First-principles data

## Cs5Cd2Tl11 [Amm2], (001) surface, ending in Tl over Tl, 2 Tl, 2 Tl (out of CsTl2) and 2 Cd
DFT-r2SCAN results
E_vac − E_F: 3.57 eV

## CoZn2TeO6 [C2/c]
r²SCAN+U results
crystallographic density D_x: 6.08 g/cm^3
decomposition energy ΔE_d (compound minus competing phases): 15 meV per atom